rhombohedral In2GaNpBr6 (R3); r²SCAN+rVV10; ΔE_hull 106 meV per atom; energy of cohesion 3.32 eV/atom; mass density 4.77 g/cm3; E_form (SOC) -1.079 eV/atom
monoclinic RbCeGaS4 (P2_1/m); r²SCAN+rVV10; ΔE_hull 71 meV per atom; energy of cohesion 4.47 eV/atom; mass density 3.91 g/cm3
SrAl2Po4 (Cccm); r²SCAN+rVV10; ΔE_hull 0.0 meV per atom; energy of cohesion 3.46 eV/atom; mass density 6.50 g/cm3; E_form (SOC) -0.603 eV/atom
hexagonal LiBeSb (P6_3mc); r2SCAN; ΔE_hull 15 meV per atom; energy of cohesion 2.97 eV/atom; mass density 4.50 g/cm3; E_form (SOC) -0.327 eV/atom